{"formula": "Ba2MnO4", "sg": "#139", "xc": "r²SCAN+U", "ab-plane hole mass [m_0]": 2.4, "m*h,∥c [m_0]": 1.1}